Computed values

According to DFT-PBE, Cr4CAsP (#189) has a volume of the conventional unit cell (21 atoms) of 241.7 Å³.
At the PET-OMat-S (machine-learned potential) level, KLiSe (P4/nmm) shows a volume of the conventional unit cell of 149.7 Å³ and a number of formula units Z of 2.